{"formula": "NiRhAs", "sg": "P4/nmm", "xc": "HSE06 with spin–orbit coupling", "undoped Seebeck coefficient (a, 300 K) [μV/K]": -6, "undoped Seebeck coefficient (a, 600 K) [μV/K]": -12, "undoped Seebeck coefficient (a, 900 K) [μV/K]": -17, "undoped Seebeck coefficient (c, 300 K) [μV/K]": -4, "undoped Seebeck coefficient (c, 600 K) [μV/K]": -7, "undoped Seebeck coefficient (c, 900 K) [μV/K]": -11}
{"formula": "tetragonal Al2 Cu3 Pd1 Ti2", "sg": "P-4m2", "xc": "r²SCAN", "reflectance (450 nm) [%]": 39, "reflectance (550 nm) [%]": 40, "reflectance (633 nm) [%]": 44, "reflectance (650 nm) [%]": 45}